Calculated properties

FeGe (#119) / DFT (r2SCAN) / unit cell volume (4 atoms): 60.84 Å³ / volume per atom: 15.21 Å³
Ca2C (#225) / PET-MAD-S 1.6 (machine-learned potential) / unit cell volume (Z = 4): 243.4 Å³
orthorhombic Mo4O11 (#62) / hybrid DFT (HSE06) / unit cell volume: 903.0 Å³ / number of formula units Z: 4
Cu2AlBO4 (#82) / DFT-PBEsol / unit cell volume (Z = 2): 150.5 Å³
Pt6Ni5Si (#65) / DFT (r2SCAN) / unit cell volume (Z = 2): 315.2 Å³
Ca2MnO4 (#55) / DFT-PBEsol / unit cell volume: 161.0 Å³ / number of atoms in the cell: 14 / volume per atom: 11.50 Å³
Mg4In4Al (#8) / PET-OMAD-S (machine-learned potential) / unit cell volume: 399.8 Å³ / number of formula units Z: 2
CuZn3Te3Br (#160) / r2SCAN+rVV10 / unit cell volume (hexagonal axes, 24 atoms): 651.4 Å³ / volume per atom: 27.14 Å³
Ca2FeN2 (#12) / hybrid DFT (HSE06) (remark: not the ground state; doubtful) / unit cell volume: 314.0 Å³ / number of formula units Z: 4
elpasolite Rb2NaYF6 (#225) / DFT-PBE / unit cell volume (Z = 4): 727.9 Å³ / volume per atom: 18.20 Å³
Ag2HgI2 (#12) / optB86b-vdW / unit cell volume: 643.4 Å³ / number of atoms in the cell: 20
HfWSbP (#44) / DFT-PBE / unit cell volume (8 atoms): 151.2 Å³
Ca16La7BeSb8O48 (#1) / r2SCANh / unit cell volume (80 atoms): 1106 Å³ / volume per atom: 13.82 Å³
CsInBr2 (P4/mmm) / vdW-DF-cx / unit cell volume: 135.8 Å³ / number of atoms in the cell: 4
RhIrAl2 (Fm-3m) / DFT (r2SCAN) / unit cell volume (16 atoms): 213.1 Å³ / volume per atom: 13.32 Å³
LaTaN2O (#69) / hybrid DFT (HSE06) / unit cell volume (40 atoms): 520.2 Å³
Mn2Zn2As2Te (#119) / r2SCAN+rVV10 / unit cell volume: 309.7 Å³ / number of formula units Z: 2
hcp Y (P63/mmc) / hybrid DFT (HSE06) / unit cell volume (2 atoms): 67.61 Å³
ZrSSe (#31) / r2SCAN+D3(BJ)-ATM / unit cell volume (12 atoms): 297.4 Å³
Pt2Si3 (#164) / BLYP / unit cell volume: 88.27 Å³ / number of atoms in the cell: 5
Fe6OF11 (#1) / r2SCAN+U / unit cell volume (Z = 1): 216.2 Å³
NbRh3In2 (#123) / MS-PBEl / unit cell volume: 97.14 Å³ / number of atoms in the cell: 6
NbIr3Al2 (P4/mmm) / DFT (r2SCAN) / unit cell volume: 85.40 Å³ / number of atoms in the cell: 6
MgCdS2 (#122) / PET-MAD-S 1.6 (machine-learned potential) / unit cell volume: 383.0 Å³ / number of formula units Z: 4 / volume per atom: 23.94 Å³
TiOF (#123) / r2SCAN+D4 / unit cell volume (3 atoms): 31.89 Å³
Ca2SnGe (P21/m) / DFT (r2SCAN) / unit cell volume: 219.8 Å³ / number of atoms in the cell: 8
BaAu2AlSn (#129) / DFT (r2SCAN) / unit cell volume: 245.2 Å³ / number of formula units Z: 2 / volume per atom: 24.52 Å³
In2SnSe4 (#9) / r2SCAN+rVV10 / unit cell volume (Z = 16): 3242 Å³
VIr2N (#160) / DFT (r2SCAN) / unit cell volume (hexagonal axes, 48 atoms): 553.9 Å³ / volume per atom: 11.54 Å³
NaPmPt4 (#216) / DFT (r2SCAN) / unit cell volume: 441.8 Å³ / number of formula units Z: 4
brownmillerite (Ca2FeAlO5) / DFT (r2SCAN) / unit cell volume (Z = 4): 430.9 Å³
Ta3NiH4 (#161) / DFT (r2SCAN) / unit cell volume (hexagonal axes, 48 atoms): 456.0 Å³